First-principles data

Task: estimate the r2SCAN+rVV10+SOC result for HgCu$_2$BrCl$_2$I (P1, No. 1) (ε$_{biax}$ = +1.6% in the (001) plane, all other strains zero).
Answer: computed smallest direct gap 0.553 eV

Task: estimate the DFT (r2SCAN) result for Al$_2$Zr$_3$ (P4/mbm, No. 127).
Answer: abs. cross section per particle volume (small sphere in water, 400–700 nm) 16 μm²/μm³ and abs. cross section per particle volume (small sphere in water, 700–1350 nm) 7.8 μm²/μm³